Simulation summary

ZrTaCu2 [P-6m2]
functional: PBEsol
remark: doubtful
mean Fermi velocity: 3.297 10⁵ m/s

monoclinic K4B5N5F4 [Pc, #7]
functional: GW (G₀W₀@r²SCAN)
calculated band gap: 7.10 eV

monoclinic CrV2O5 [Cc, #9]
functional: r²SCAN+U
net moment: 0.75 μB/atom

cubic lithium magnesium borate [P213, #198]
functional: r2SCAN
energy of formation: -2.64 eV/atom